Computed values

Q: What does HSE06 hybrid DFT give for Al2Mn3B2 (space group #65) (FM spin arrangement)?
A: The calculated band gap is 0.00 eV.

Task: estimate the DD-RSH-CAM result for ZnCaO2 (space group #63).
Answer: calculated band gap 5.17 eV

Q: What does r2SCAN meta-GGA give for B5C2N5 (space group #51)?
A: The calculated band gap is 1.99 eV.

Task: estimate the HISS result for GaZn2Ag (space group #160) (applied [1-100]–[11-20] shear of +1.12%).
Answer: calculated band gap 0.00 eV

Task: estimate the HSE06 hybrid DFT result for C7H3NO4Pb (space group #14).
Answer: calculated band gap 4.09 eV

Q: What does GLLB-SC give for ordered Cs0.5Rb0.5VN2 (space group #216) (+2% strain along [110], no Poisson relaxation)?
A: The calculated band gap is 1.21 eV.

Q: What does HSE06 hybrid DFT give for InBaTe2 (space group #14)?
A: The calculated band gap is 0.00 eV.

Q: What does HSE06 hybrid DFT give for In2Zn3Se6 (space group #156)?
A: The calculated band gap is 0.40 eV.

Task: estimate the r2SCAN meta-GGA result for La6BO6N3 (space group Cmc21).
Answer: calculated band gap 1.37 eV

Task: estimate the r2SCAN meta-GGA result for GaAlS2Te (space group #25).
Answer: calculated band gap 2.62 eV

Q: What does evGW0@PBEsol give for the (100) surface of NaAlSe2 (space group I4/mcm) (7.5 Å film)?
A: The calculated band gap is 4.84 eV.

Q: What does PBEsol+SOC give for Ag5Pt3 (space group #65)?
A: The calculated band gap is 0.00 eV.

Q: What does HSE06 hybrid DFT give for KCuPO4 (space group Pbca)?
A: The calculated band gap is 3.99 eV.

Task: estimate the HSE06 hybrid DFT result for TaY2Ca3N6 (space group #12).
Answer: calculated band gap 0.00 eV

Task: estimate the r2SCAN+rVV10 result for InTeF (space group #11).
Answer: calculated band gap 1.25 eV

Task: estimate the HSE06 hybrid DFT result for Ti2CoS4 (space group #227).
Answer: calculated band gap 0.75 eV

Task: estimate the SOGGA result for MnPd5 (space group Amm2).
Answer: calculated band gap 0.00 eV

Task: estimate the r2SCANh result for PtGe23N32 (space group R-3m).
Answer: calculated band gap 3.22 eV

Task: estimate the r2SCAN meta-GGA result for Zr2Hf3ScN6 (space group #12).
Answer: calculated band gap 0.00 eV

Q: What does HSE06 hybrid DFT give for ordered BeTe0.5Se0.5 (space group #160)?
A: The calculated band gap is 2.51 eV.

Q: What does r2SCAN meta-GGA give for BiGa2Au2 (space group #139)?
A: The calculated band gap is 0.00 eV.

Q: What does HSE06 hybrid DFT give for Pt2MgAgO6 (space group #65)?
A: The calculated band gap is 1.69 eV.

Task: estimate the HSE06 hybrid DFT result for Cd4RbP2As (space group #166) (biaxial ε_∥ = +1%, (0001) plane).
Answer: calculated band gap 0.50 eV

Q: What does r2SCAN meta-GGA give for SnY12Si4S28 (space group #1)?
A: The calculated band gap is 1.99 eV.